Simulation summary

## trigonal InGa<sub>3</sub>P<sub>2</sub>As<sub>2</sub> [No. 156], at 1 GPa
LDA results
lowest q = 0 optical phonon frequency ν<sub>opt</sub> (minus sign if imaginary): 45.39 cm⁻¹

## orthorhombic B<sub>3</sub>AlP<sub>3</sub>As [No. 38]
GFN1-xTB (tight binding) results
lowest q = 0 optical phonon frequency ν<sub>opt</sub> (minus sign if imaginary): -62.68 cm⁻¹

## monoclinic CuBOSe [No. 9]
PBEsol results
lowest q = 0 optical phonon frequency ν<sub>opt</sub> (minus sign if imaginary): 35.54 cm⁻¹

## orthorhombic Pt<sub>3</sub>GeS<sub>4</sub> [No. 25]
SevenNet-l3i5 (machine-learned potential) results
remark: doubtful: it relaxed to a cell whose proportions differ from the given one's by over 8%
lowest q = 0 optical phonon frequency ν<sub>opt</sub> (minus sign if imaginary): -26.39 cm⁻¹

## tetragonal Re<sub>2</sub>CoAl<sub>3</sub> [No. 123]
r²SCAN results
lowest q = 0 optical phonon frequency ν<sub>opt</sub> (minus sign if imaginary): 116.5 cm⁻¹

## RhNaF6 [R-3]
PBEsol results
lowest q = 0 optical phonon frequency ν<sub>opt</sub> (minus sign if imaginary): 60.66 cm⁻¹

## C49 TiSi2 [Cmcm], +1% biaxial strain in the (100) plane
HSE06 results
lowest q = 0 optical phonon frequency ν<sub>opt</sub> (minus sign if imaginary): 199.2 cm⁻¹

## rhombohedral In<sub>2</sub>Ga<sub>2</sub>P<sub>3</sub>Sb [No. 160]
PBEsol results
lowest q = 0 optical phonon frequency ν<sub>opt</sub> (minus sign if imaginary): 40.65 cm⁻¹
direction-averaged lattice contribution to the thermal conductivity at 300 K: 22.47 W/(m K)
300 K lattice thermal conductivity (LTC) transverse to the c axis: 24.81 W/(m K)
isotopically pure lattice thermal conductivity κ<sub>pure</sub> at 300 K, averaged over x, y and z: 22.84 W/(m K)

## cubic Mn<sub>2</sub>FePb [No. 216]
PBEsol results
remark: not the ground state
lowest q = 0 optical phonon frequency ν<sub>opt</sub> (minus sign if imaginary): 153.2 cm⁻¹

## orthorhombic Ti<sub>4</sub>PtZn [No. 65]
HSE06 results
lowest q = 0 optical phonon frequency ν<sub>opt</sub> (minus sign if imaginary): 77.35 cm⁻¹

## Y3ScC2S2 [P3m1]
PET-OMat-S (machine-learned potential) results
lowest q = 0 optical phonon frequency ν<sub>opt</sub> (minus sign if imaginary): 63.58 cm⁻¹

## TaRhCo [P63/mmc], +1.5% biaxial strain in the (0001) plane
MACE-MPA-0 (machine-learned potential) results
lowest q = 0 optical phonon frequency ν<sub>opt</sub> (minus sign if imaginary): 72.38 cm⁻¹

## MgInAlTe4 [I-4], +2% uniaxial strain along [100]
r²SCAN results
lowest q = 0 optical phonon frequency ν<sub>opt</sub> (minus sign if imaginary): 55.83 cm⁻¹
direction-averaged optical dielectric constant: 6.868
orientationally averaged refractive index in the long-wavelength limit: 2.621

## 15R-SiC [R3m], +1.6% biaxial strain in the (11-20) plane, other dimensions held
r²SCAN results
lowest q = 0 optical phonon frequency ν<sub>opt</sub> (minus sign if imaginary): 168.5 cm⁻¹

## 4H-tin(IV) sulfide, +1.5% shear strain between [1-100] and [11-20]
HSE06+D3 results
lowest q = 0 optical phonon frequency ν<sub>opt</sub> (minus sign if imaginary): 19.56 cm⁻¹

## tetragonal MnFe<sub>2</sub>ZnN [No. 123], +1% biaxial strain in the (110) plane
PET-OMat-S (machine-learned potential) results
lowest q = 0 optical phonon frequency ν<sub>opt</sub> (minus sign if imaginary): 162.6 cm⁻¹